Calculated properties

With DFT (r2SCAN), we obtain for Co₃Pt₃Ni₂ (Fmmm) (remark: doubtful: the cell and its end members may not have kept one structure) a mixing energy relative to Co₃Ni and Pt₃Ni in the Pm3̄m structure of -62.35 meV/atom.